Simulation summary

[r²SCAN] monoclinic MnRhIr₃ (#8): computed Eg = 0.0 eV
[HSE] monoclinic CaMgAlPN₄ (#7): computed Eg = 4.4 eV